When Y6FeSi2S14 (space group P3) is calculated with DFT-r2SCAN, the volume of the conventional unit cell is 475.6 Å³ and the number of formula units Z is 1. We ran PET-MAD-S 1.6 (machine-learned potential) on sphalerite zinc(II) selenide and found that its unit cell volume (8 atoms) is 181.8 Å³. We ran DFT-PBEsol on Sc2Co3Pt (space group R-3m, rhombohedral) and found that its volume of the conventional unit cell (hexagonal axes, 18 atoms) is 252.9 Å³ and its volume per atom is 14.05 Å³. We ran MS-B86bl on HfNb (space group Cmmm) and found that its unit cell volume is 78.18 Å³, its number of atoms in the cell is 4 and its volume per atom is 19.55 Å³. When Pb2ZrO5 (space group P21/c, monoclinic) is calculated with r2SCAN+rVV10, the cell volume (32 atoms) is 456.6 Å³. We ran DFT-PBEsol on AgAl3Bi2Se2 (space group P-4m2, tetragonal) and found that its volume of the conventional unit cell (8 atoms) is 223.4 Å³. When Rh2O3(II)-type iron sesquioxide is calculated with r2SCAN+U, the unit cell volume (Z = 4) is 197.2 Å³. When Pd3In2PCl (space group R3m, rhombohedral) is calculated with DFT-PBEsol, the unit cell volume (hexagonal axes) is 390.5 Å³ and the number of atoms in the cell is 21. We ran DFT-r2SCAN on Ti4CN3 (space group Cmmm, orthorhombic) and found that its unit cell volume is 154.8 Å³ and its number of formula units Z is 2. When RbH2PO3S (space group Cm, monoclinic) is calculated with DFT-PBEsol, the unit cell volume (Z = 2) is 241.1 Å³. When Na2GeTeO6 (space group R3, rhombohedral) is calculated with DFT-PBEsol, the unit cell volume (hexagonal axes) is 365.3 Å³ and the number of atoms in the cell is 30. We ran DFT-r2SCAN on MgPb3 (space group Immm, orthorhombic) and found that its unit-cell volume (Z = 2) is 229.5 Å³. When AlBN2 (space group P3m1) is calculated with DFT-PBE, the unit cell volume (Z = 1) is 33.33 Å³. We ran optB88-vdW on InGa3P4 (space group Amm2, orthorhombic) and found that its unit-cell volume is 373.4 Å³, its number of formula units Z is 2 and its volume per atom is 23.34 Å³. We ran rSCAN on InRh2Si (space group P4/mmm, tetragonal) and found that its unit cell volume (Z = 1) is 59.08 Å³ and its volume per atom is 14.77 Å³. We ran optPBE-vdW on K2NiF4-type C2S (space group I4/mmm, tetragonal) and found that its unit cell volume is 152.9 Å³ and its number of atoms in the cell is 14. When Nb3TiO8 (space group Pmmm, orthorhombic) is calculated with MACE-MPA-0 (machine-learned potential), the unit-cell volume (12 atoms) is 142.9 Å³. When YBiHf2O8 (space group P2, monoclinic) is calculated with DFT-r2SCAN, the conventional cell volume (Z = 1) is 155.4 Å³. We ran DFT-r2SCAN on VIr3 (space group Pmmn, orthorhombic) and found that its unit-cell volume (Z = 2) is 110.4 Å³. When PrRuO4 (space group P21/c, monoclinic) is calculated with r2SCAN+U, the cell volume (24 atoms) is 309.6 Å³ and the volume per atom is 12.90 Å³. We ran r2SCAN+U on Li4CoSnO6 (space group C2, monoclinic) and found that its conventional cell volume is 215.8 Å³ and its number of formula units Z is 2. We ran DFT-PBEsol on SrCa2TeSe2 (space group Cm, monoclinic) (remark: doubtful: it relaxed to a cell whose proportions differ from the given one's by over 8%) and found that its unit-cell volume (Z = 4) is 688.9 Å³. When Ga3Ge2 (space group Cmmm, orthorhombic) is calculated with DFT-r2SCAN, the conventional cell volume is 406.8 Å³ and the number of atoms in the cell is 20. We ran DFT-PBEsol on RuCuNi (space group I4mm) and found that its unit cell volume is 70.90 Å³ and its number of formula units Z is 2. We ran PET-MAD-S 1.6 (machine-learned potential) on Sr2Ag2AsSb (space group P-6m2, hexagonal) and found that its cell volume V is 160.6 Å³ and its number of formula units Z is 1. When TaWPt2 (space group P4/mmm) is calculated with DFT-r2SCAN, the cell volume is 62.68 Å³ and the number of atoms in the cell is 4. We ran DFT (LDA) on GeBi2Sb2Te7 (space group P3m1, trigonal) and found that its unit cell volume (Z = 1) is 363.4 Å³ and its volume per atom is 30.29 Å³. When TaRhNi2 (space group I-4m2, tetragonal) is calculated with MACE-MPA-0 (machine-learned potential), the volume of the conventional unit cell (Z = 2) is 106.9 Å³. When CuAu2Al2 (space group Pmmn, orthorhombic) is calculated with DFT-r2SCAN, the volume of the unit cell (10 atoms) is 167.3 Å³ and the volume per atom is 16.73 Å³. When BaYAuSe3 (space group C2/m, monoclinic) is calculated with r2SCAN+rVV10, the cell volume V is 713.8 Å³, the number of atoms in the cell is 24 and the volume per atom is 29.74 Å³. We ran r2SCAN+rVV10 on BaPd2InF (space group P4/nmm, tetragonal) and found that its volume of the unit cell (Z = 2) is 214.5 Å³. When CoCu11 (space group C2/m) is calculated with DFT-r2SCAN, the unit-cell volume (Z = 2) is 275.3 Å³.